YTaO₄ (space group I4₁md) by SevenNet-0 (machine-learned potential) -> unit-cell volume (Z = 4) 325.6 Å³
LiZnPO₄ (space group I-4) by optB88-vdW+U -> conventional cell volume (14 atoms) 162.8 Å³
LaCuAuSn₂ (space group I-4m2) by PBEsol+D3(BJ) -> conventional cell volume (Z = 2) 217.1 Å³, volume per atom 21.71 Å³
BaTa2Se2S4 (space group Cm) by DFT-PBEsol -> unit cell volume (18 atoms) 487.3 Å³
3R-WS₂ (space group R3m) by PBE+D3(BJ) -> cell volume V (hexagonal axes, 9 atoms) 156.3 Å³, volume per atom 17.36 Å³
CuGeF₆ (space group R-3) by SevenNet-0 (machine-learned potential) -> conventional cell volume (hexagonal axes, 24 atoms) 299.3 Å³, volume per atom 12.47 Å³
Zr₂TiSe₃Te₃ (space group Cm) by r²SCAN+rVV10 -> volume of the conventional unit cell (18 atoms) 493.1 Å³
Nb₆RhSn (space group Pm-3) by DFT (r2SCAN) -> cell volume 142.5 Å³, number of formula units Z 1
BaAu₂Zn₂In (space group P-3m1) by DFT (r2SCAN) -> unit cell volume 138.2 Å³, number of atoms in the cell 6
InSnS3 (space group P-31m) by r²SCAN+D3(BJ) -> volume of the conventional unit cell 245.6 Å³, number of atoms in the cell 10
V₂CoGa (space group P4/mmm) by DFT (r2SCAN) -> cell volume 50.92 Å³, number of formula units Z 1
PbSnSSe (space group Pmm2) by DFT-PBE -> volume of the unit cell 110.5 Å³, number of atoms in the cell 4
AgGaSSe (space group I2₁2₁2₁) by SevenNet-0 (machine-learned potential) -> unit-cell volume 382.4 Å³, number of atoms in the cell 16
CrNbS₂Se₂ (space group P3m1) by optB88-vdW -> unit-cell volume 119.0 Å³, number of atoms in the cell 6
Hf3NbC4 (space group Pm-3m) by DFT (r2SCAN) -> unit-cell volume 97.12 Å³, number of atoms in the cell 8
SnTiO₄ (space group I4₁md) by MACE-MPA-0 (machine-learned potential) -> conventional cell volume (Z = 4) 279.4 Å³, volume per atom 11.64 Å³
GaAl₄P₂Sb₃ (space group Cm) by DFT (r2SCAN) -> unit cell volume 507.9 Å³, number of formula units Z 2
InAgZr₂O₆ (space group I-42m) by DFT-PBE -> cell volume (20 atoms) 264.7 Å³, volume per atom 13.23 Å³
diamond-cubic Ge (space group Fd-3m) by hybrid DFT (HSE06) -> conventional cell volume 183.7 Å³, number of atoms in the cell 8, volume per atom 22.96 Å³
RbCaH3 (space group Pm-3m) by DFT (LDA) -> conventional cell volume (5 atoms) 85.25 Å³
Ti₄WRu₃ (space group P4/mmm) by HISS+SOC -> cell volume V (8 atoms) 116.6 Å³
Li₃BrI₂ (space group Imm2) by r²SCAN+rVV10 -> unit cell volume 352.4 Å³, number of atoms in the cell 12
TaNiB (space group Cmcm) by r²SCAN+rVV10 -> cell volume (Z = 4) 130.8 Å³
Zn5Hg3Se4Te4 (space group Cm) by PET-OMAD-S+D3(BJ) (machine-learned potential) -> unit-cell volume 841.3 Å³, number of formula units Z 2